Simulation summary

Eu3RuO7 in Cmcm
functional: r2SCAN
unit cell volume: 581.2 Å³
number of formula units Z: 4
volume per atom: 13.21 Å³

Ti7Ni6 in R-3m
functional: MEAM (force field)
unit cell volume (hexagonal axes): 548.9 Å³
number of atoms in the cell: 39
volume per atom: 14.08 Å³

NbSe2 in R3m
functional: r2SCAN+D3(BJ)
unit cell volume (hexagonal axes): 391.5 Å³
number of atoms in the cell: 18
volume per atom: 21.75 Å³

AuSi in Pnma
functional: HSE06
unit cell volume (8 atoms): 149.3 Å³
volume per atom: 18.66 Å³